Computed values

| formula | space group | functional | remark | result |
|---|---|---|---|---|
| orthorhombic CsRbGeBrCl3 | #44 | DFT-HSE06 | - | volume of the unit cell 493.7 Å³; number of formula units Z 2; volume per atom 35.26 Å³ |
| tetragonal Mg6AuSn | #123 | DFT-r2SCAN | - | volume of the unit cell (8 atoms) 163.8 Å³ |
| trigonal Y2HfC2 | #164 | r2SCAN+D4 | - | volume of the unit cell 91.20 Å³; number of formula units Z 1 |
| Au3Ag2 | Immm | DFT-r2SCAN | - | volume of the unit cell (Z = 2) 174.1 Å³; volume per atom 17.41 Å³ |
| hexagonal MgSrCu2 | #194 | MS-B86bl | - | volume of the unit cell (8 atoms) 187.6 Å³; volume per atom 23.46 Å³ |
| AgTaO3 | R3c | BLYP | - | volume of the unit cell (hexagonal axes) 387.3 Å³; number of atoms in the cell 30 |
| ScAl3O6 | R3 | DFT (LDA) | - | volume of the unit cell (hexagonal axes) 270.8 Å³; number of formula units Z 3; volume per atom 9.026 Å³ |
| tetragonal NaAgGa2Al8S16 | #119 | DFT-HSE06 | - | volume of the unit cell 1259 Å³; number of atoms in the cell 56 |
| orthorhombic K2CuAs | #63 | DFT-HSE06 | - | volume of the unit cell 455.3 Å³; number of atoms in the cell 16 |
| Ba2HgS2Br2 | C2/m | HISS+SOC | - | volume of the unit cell 541.1 Å³; number of atoms in the cell 14 |
| tetragonal TiNbW2Al12 | #139 | PET-OMat-S (machine-learned potential) | - | volume of the unit cell 496.9 Å³; number of formula units Z 2 |
| monoclinic NaZnAsS3 | #11 | r2SCAN+rVV10 | - | volume of the unit cell 255.1 Å³; number of formula units Z 2 |
| orthorhombic Pt3Ag | #65 | PET-MAD-S 1.6 (machine-learned potential) | - | volume of the unit cell (Z = 2) 125.8 Å³ |
| Ag2HgSnTeSe3 | Cm | HSE06+D3 | - | volume of the unit cell 449.1 Å³; number of formula units Z 2 |
| orthorhombic CrGe3 | #51 | DFT-r2SCAN | - | volume of the unit cell 665.6 Å³; number of formula units Z 8 |
| orthorhombic CsSnI3 | #62 | DFT-r2SCAN | it relaxed far from the starting structure | volume of the unit cell 945.6 Å³; number of atoms in the cell 20 |